| Crystal | Space group | Functional | Result |
|---|---|---|---|
| CoSiV | Pnma | PBEsol | unit cell volume (Z = 4) 139.9 Å³ |
| Pd | Fm-3m | optB88-vdW | unit cell volume (4 atoms) 60.97 Å³ |
| InNiPdSc | F-43m | HSE06 | unit cell volume (Z = 4) 262.7 Å³; volume per atom 16.42 Å³ |
| CoPd2Pt | Pmm2 | HSEsol | unit cell volume 56.47 Å³; number of formula units Z 1 |
| CdSr | Pm-3m | PBEsol+D3(BJ) | unit cell volume (Z = 1) 59.12 Å³ |
| Ti5MoC2N4 | P-3m1 | r2SCAN | unit cell volume (Z = 1) 116.6 Å³; volume per atom 9.720 Å³ |
| Ca3CdLa3Pb | R-3m | MACE-MPA-0 (machine-learned potential) | unit cell volume (hexagonal axes) 799.1 Å³; number of formula units Z 3; volume per atom 33.30 Å³ |
| LaNi | R-3m | PBEsol | unit cell volume (hexagonal axes, Z = 6) 298.0 Å³ |
| La2S3 | Pnma | MS2 | unit cell volume 497.2 Å³; number of formula units Z 4 |
| ReSi2 | I4/mmm | r2SCAN+rVV10 | unit cell volume (Z = 2) 77.88 Å³ |
| Ag3AuCs6I2 | I4mm | MACE-MPA-0+D3(BJ) (machine-learned potential) | unit cell volume 1029 Å³; number of atoms in the cell 24 |
| Ge9Si5 | R3m | PET-OMAD-S (machine-learned potential) | unit cell volume (hexagonal axes, 42 atoms) 909.0 Å³; volume per atom 21.64 Å³ |
| B33 HfNi | - | r2SCAN | unit cell volume 127.8 Å³; number of atoms in the cell 8 |
| Ba15Cu8NaO24 | C2 | r2SCAN+U | unit cell volume 1621 Å³; number of atoms in the cell 96 |
| Cd3S4Sr | P4/mmm | PET-OMAD-S (machine-learned potential) | unit cell volume 172.4 Å³; number of formula units Z 1 |
| TiTaGe2Si2 | F222 | PBEsol | unit cell volume 357.1 Å³; number of atoms in the cell 24 |